First-principles data

Q: What does GGA-PBEsol give for BaCa3Pd (Pm-3m)?
A: The conventional cell volume (5 atoms) is 186.0 Å³ and the volume per atom is 37.21 Å³.

Q: What does revTPSS give for Rb (Im-3m)?
A: The conventional cell volume (2 atoms) is 185.7 Å³.

Task: estimate the r²SCAN result for the Sr-Cu-Ga compound SrCu2Ga3 (P6/mmm).
Answer: conventional cell volume (6 atoms) 105.2 Å³

Task: estimate the rev-vdW-DF2 result for N2IO6Br (P1).
Answer: conventional cell volume 184.4 Å³ and number of formula units Z 1

Q: What does PET-OMat-S (machine-learned potential) give for the Ti-Co compound Ti3Co2 (P4/mmm)?
A: The conventional cell volume is 139.5 Å³ and the number of atoms in the cell is 10.

Q: What does MACE-MPA-0 (machine-learned potential) give for double perovskite Ba2ZnMoO6?
A: The conventional cell volume (Z = 4) is 557.2 Å³.

Q: What does PET-OMAD-S (machine-learned potential) give for Ta2TiWSi4 (tantalum titanium tungsten silicide) (Pmm2)?
A: The conventional cell volume (8 atoms) is 120.3 Å³ and the volume per atom is 15.04 Å³.

Task: estimate the GGA-PBEsol result for SrLaInO4 (I4mm).
Answer: conventional cell volume 211.8 Å³ and number of formula units Z 2

Task: estimate the PBE+U result for Lu2FeO4 (lutetium iron oxide) (Cmce).
Answer: conventional cell volume (Z = 4) 353.4 Å³

Q: What does DFT-LDA give for C8 Ge1 Si7 (F-43m)?
A: The conventional cell volume (64 atoms) is 664.9 Å³.

Task: estimate the AM05 result for LuScTi2O7 (lutetium scandium titanium oxide) (C2).
Answer: conventional cell volume (Z = 2) 299.3 Å³

Q: What does r²SCAN give for CaNiRhAs2 (calcium nickel rhodium arsenide) (P4/nmm)?
A: The conventional cell volume is 167.8 Å³ and the number of formula units Z is 2.